Ni [Fm-3m], (111) surface, ending in Ni over Ni; DFT-r2SCAN; shift of the outer Ni atoms toward the vacuum, relative to the slab midplane: -0.02 angstrom
Ba₂Ca₂BiSbS(112) surface [I4mm, tetragonal], terminated by half a plane of Ca, with Ba and Sb beneath, from the bulk band edges; r²SCAN+rVV10; surface ionization energy: 2.66 eV
Tl₂NiNp₃O₁₂ [C2/m, monoclinic]; DFT-HSE06; theoretical E_g: 2.50 eV
VMoPt₂ [P4/mmm, tetragonal]; DFT-r2SCAN; average Bader charge of V: 1.15 e; average Bader charge of Mo: 0.71 e; average Bader charge of Pt: -0.93 e
NaSi₂BO₆ [C2/c, monoclinic]; DFT-HSE06; theoretical E_g: 7.10 eV
Ta₃B₄ [Immm, orthorhombic], S replacing B (3-fold site), site fraction 1/20; DFT-r2SCAN; ΔE_sub: 5.54 eV
indium(III) phosphide, W replacing In; r²SCAN+rVV10 with HSE06 band edges; unpaired-electron count n_unp at a net charge of +2: 1; unpaired-electron count n_unp at a net charge of +1: 2
Sr2InAlO5 [Cmc21], at 300 K; DFT-r2SCAN; 3rd-order/2nd-order force ratio in percent for thermal displacements with classical statistics: 17; 4ph percentage of the scattering rate of heat-carrying modes: 5; off-diagonal contribution to lattice thermal conductivity in percent: 8
litidionite (KNaCuSi₄O₁₀), (010) surface plane, O-terminated, with O beneath; DFT-r2SCAN; unoccupied surface-state position below the conduction band edge: 1.37 eV; tensile surface stress τ averaged over in-plane directions: 0.5 N/m
ordered CsGa₀.₅Al₀.₅Se₂ [C2, monoclinic]; r²SCAN+rVV10; average Bader charge of Cs: 0.82 e; average Bader charge of Ga: 1.06 e; average Bader charge of Al: 2.23 e; average Bader charge of Se: -1.23 e
TlSc₄Se₃(10-11) surface [P6₃/mmc, hexagonal]; DFT-r2SCAN; surface energy: 0.80 J/m2
GaSbI [C2/m, monoclinic]; r²SCAN+rVV10; smallest gallium–gallium separation d_min: 2.43 angstrom; nearest-neighbour Ga–Sb distance: 2.66 angstrom; nearest-neighbour Ga–I distance: 2.76 angstrom
P6222 TaGe2(0001) on C2/m Pt3Si(11-1); r²SCAN+rVV10; separation work: 3.15 J/m2; shortest interatomic distance across the interface: 2.42 angstrom; contact potential difference V_CPD: -0.92 eV
BiRe₂O₆ [C2/c, monoclinic]; DFT-r2SCAN; avg. Bader vol. (Bi): 19.0 Å3; avg. Bader vol. (Re): 10.2 Å3; avg. Bader vol. (O): 11.7 Å3
arsenene monolayer supported on TiC(100); r²SCAN+rVV10; work of adhesion W_adh for rigid separation: 0.634 J/m2; interlayer distance: 2.763 angstrom; contact work function: 4.595 eV; vacuum level shift on adding the 2D layer: -0.292 eV
TmBe₁₃ [Fm-3c, cubic]; DFT-r2SCAN (remark: metallic, and in good metals electrons carry most of the heat); bulk/shear modulus ratio: 0.87; speed of sound (longitudinal): 8.95 km/s; transverse elastic wave velocity v_t: 6.03 km/s; mean acoustic wave velocity: 6.58 km/s; Debye temp.: 933 K; minimum lattice thermal conductivity κ_min: 2.6 W m-1 K-1